Calculations on C5 La4 Ru3 (C2/m) with r2SCAN yield an E_above_hull of 77 meV/atom, an energy of cohesion of 6.33 eV atom⁻¹, a D(E_F) of 0.44 per eV per atom, a γ_band of 12.4 mJ/(mol K²) and a density ρ of 7.00 g/cm³.
Calculations on GaBi (Fm-3m) with r2SCAN+rVV10 yield an E_above_hull of 135 meV/atom, an energy of cohesion of 2.65 eV atom⁻¹, a D(E_F) of 0.53 per eV per atom, a γ_band of 2.50 mJ/(mol K²), a density ρ of 9.02 g/cm³ and a formation energy E_f calculated with spin–orbit coupling (SOC) of 0.109 eV atom⁻¹.
With r2SCAN, we obtain for Ag1 Co2 In2 Sc5 (P4/mbm) an E_above_hull of 119 meV/atom, an energy of cohesion of 4.04 eV atom⁻¹, a D(E_F) of 0.51 per eV per atom, a γ_band of 12.1 mJ/(mol K²) and a density ρ of 5.77 g/cm³.
Calculations on PtTe2 (platinum ditelluride) (R-3m) with r2SCAN+rVV10 yield an E_above_hull of 26 meV/atom, an energy of cohesion of 4.11 eV atom⁻¹, a D(E_F) of 0.24 per eV per atom, a γ_band of 1.71 mJ/(mol K²), a density ρ of 9.19 g/cm³ and a formation energy E_f calculated with spin–orbit coupling (SOC) of -0.378 eV atom⁻¹. When PtTe2 (P-3m1) is measured, the formation enthalpy is -14 kcal/mol (298 K). When PtTe2 (moncheite, P-3m1) is measured, the density is 10.16 g/cm³.